{"formula": "Fr3RbAg4", "sg": "Pmmm, #47", "xc": "r2SCAN", "unit cell volume [Å³]": 350.3, "number of formula units Z": 1}
{"formula": "La2Au", "sg": "Pnma", "xc": "PBEsol", "unit cell volume [Å³]": 346.9, "number of formula units Z": 4, "volume per atom [Å³]": 28.91}
{"formula": "ordered Cd0.25Zn0.75O", "sg": "Amm2, #38", "xc": "LDA", "unit cell volume (16 atoms) [Å³]": 208.8}
{"formula": "Sc4CoRu3C8", "sg": "I-42m", "xc": "PBEsol", "unit cell volume (32 atoms) [Å³]": 353.6, "volume per atom [Å³]": 11.05}
{"formula": "BaTlSiH", "sg": "P3m1, #156", "xc": "PET-OMat-S (machine-learned potential)", "unit cell volume [Å³]": 98.62, "number of atoms in the cell": 4}
{"formula": "Ta3Zn3N", "sg": "Fd-3m, #227", "xc": "r2SCAN", "unit cell volume (Z = 16) [Å³]": 1547}
{"formula": "BaNi2AsSb", "sg": "I4mm", "xc": "PBEsol", "unit cell volume [Å³]": 209.3, "number of atoms in the cell": 10, "volume per atom [Å³]": 20.93}
{"formula": "IrAl4", "sg": "R-3m, #166", "xc": "PET-OMat-S (machine-learned potential)", "unit cell volume (hexagonal axes, Z = 3) [Å³]": 234.7}